Compound & Symmetry & System & Functional & Work function φ [eV] \\
\hline
rhombohedral Ir$_{3}$S$_{8}$ & R$\bar{3}$, #148 & (10$\bar{1}$1) surface, terminated by 2 S over Ir & r2SCAN meta-GGA & 5.54 \\
monoclinic Ag$_{2}$CuIn$_{4}$ & C2/m, #12 & (001) surface, 10.8 Å film & DFT-LDA & 4.29 \\
orthorhombic S$_{2}$Sc$_{4}$Si & Cmcm, #63 & (100) surface, terminated by S2Sc4Si over S2Sc4Si & r2SCAN meta-GGA & 3.37 \\
ScMgCo4 & F-43m & (100) surface, ending in Mg over 2 Co & r2SCAN meta-GGA & 3.72 \\
hexagonal Al$_{3}$Ca$_{3}$IrSi$_{2}$ & P$\bar{6}$2m, #189 & (10$\bar{1}$0) surface, 5.9 Å film & r2SCAN meta-GGA & 3.27 \\
Sr2Pd & - & (001) film, about 10 Å thick & DFT (PBEsol) & 2.42 \\
monoclinic IrSeTe$_{2}$Y$_{4}$ & P2/m, #10 & (001) surface, terminated by 2 Te over 2 Y & r2SCAN+rVV10 & 5.59 \\
orthorhombic As$_{2}$BaPt & Cmcm, #63 & (131) surface & r2SCAN meta-GGA & 3.59 \\
orthorhombic Mo$_{3}$Si$_{3}$W$_{2}$ & Ibam, #72 & (141) surface & r2SCAN meta-GGA & 4.39 \\
Ca2PdPt3Ge4 & P-4m2 & (100) surface, ending in CaPdPtGe2 over CaPt2Ge2 & r2SCAN meta-GGA & 4.08 \\
tetragonal Co$_{3}$FeGa$_{2}$ & P4/mmm, #123 & (100) surface, terminated by FeGa$_{2}$ over 3 Co & r2SCAN meta-GGA & 4.00 \\
orthorhombic HfOTi$_{2}$ & Cmmm, #65 & (010) surface, terminated by Ti over Ti & r2SCAN meta-GGA & 3.48 \\
tetragonal GaRhZr$_{4}$ & I422, #97 & (100) surface, 6.6 Å film & DFT-LDA & 3.25 \\
tetragonal Ge$_{2}$LaPdZn & I$\bar{4}$m2, #119 & (100) surface, 4.2 Å film & HSE06 hybrid DFT & 4.05 \\
tetragonal Fe$_{4}$NbSn$_{2}$Ti & P4/mmm, #123 & (211) surface & r2SCAN meta-GGA & 4.02 \\
cubic GaMnNiRh & F$\bar{4}$3m, #216 & (110) surface, 8.3 Å film & HSE03 & 4.55 \\
orthorhombic GePt & - & (011) surface & DFT (PBEsol) & 4.75 \\
tetragonal In$_{4}$MgNi & I4/mcm, #140 & (211) surface, no spin & r2SCAN+rVV10 & 3.95 \\
orthorhombic PdSbZr & Pnma, #62 & (210) surface & DFT (PBEsol) & 4.21 \\
cubic CHf$_{4}$N$_{3}$ & Pm$\bar{3}$m, #221 & (210) surface, terminated by Hf$_{2}$N$_{2}$ over Hf$_{2}$CN & r2SCAN meta-GGA & 2.58 \\
Ag$_{6}$Ba$_{2}$La & - & thin film exposing the (10$\bar{1}$0) face, about 7 Å thick ({11-20} on the underlying hexagonal axes) & HISS & 2.81 \\
hexagonal AlMgY & P6$_{3}$/mmc, #194 & (10$\bar{1}$0) surface, 4.4 Å film & HSE06 hybrid DFT & 3.13 \\
orthorhombic As$_{2}$Sc$_{3}$Se & Immm, #71 & (105) surface & r2SCAN meta-GGA & 3.43 \\
orthorhombic IrSiY$_{2}$ & Amm2, #38 & (010) surface, 10.3 Å film & r2SCAN meta-GGA & 3.68 \\
hexagonal Pt$_{2}$Si$_{3}$ & P6$_{3}$/mmc, #194 & (0001) surface, terminated by half a layer of Si over Pt & r2SCAN meta-GGA & 4.99 \\
tetragonal Mg$_{7}$Sn & I4/mmm, #139 & (001) surface, terminated by 2 Mg over 2 Mg and MgSn & r2SCAN meta-GGA & 3.79 \\
Nb2GaC MAX phase & P63/mmc & (0001) surface, ending in Ga over Nb & r2SCAN meta-GGA & 4.29 \\
TaMo5 & P-3m1 & (10-10) surface, 3.9 Å film & DFT (PBEsol) & 4.23 \\
cubic GaOSc$_{3}$ & Pm$\bar{3}$m, #221 & (110) surface & r2SCAN meta-GGA & 2.83 \\
Heusler InPd$_{2}$Sc & - & (110) surface, 6.9 Å film & r2SCAN+SOC & 4.16 \\
orthorhombic GeNbPd & Pnma, #62 & (001) surface & r2SCAN+rVV10 & 4.37 \\
monoclinic KMo$_{2}$O$_{5}$ & C2/m, #12 & (100) surface & r2SCAN meta-GGA & 1.80 \\